At the DFT (r2SCAN) level, Sr2RhPd3Sn4 (P-4m2) shows an elastic shear modulus of 21.5 GPa, a Young's modulus of elasticity of 59.3 GPa, a ν of 0.38, a theoretical density of 7.76 g/cc, a bulk modulus of 81.3 GPa and an A^U of 0.89.